CdZn2SeTe2 (I-4m2); HSEsol; computed smallest direct gap: 1.604 eV
EuAu2Al2 (P4/nmm); r2SCAN; sizes of spin moments (with spin-orbit coupling, Eu): 6.77 μB
La4Zn2Mg (R-3m); PET-MAD-S 1.6 (machine-learned potential); volume: 28.6 Å³ per atom
CaAl2Si2-type BaCd2As2, at T = 300 K; r2SCAN+rVV10; cubic forces at classical thermal displacements percent of harmonic: 23; four phonon percent of heat carrying phonons scattering: 9; tunnelling percent of conductivity: 2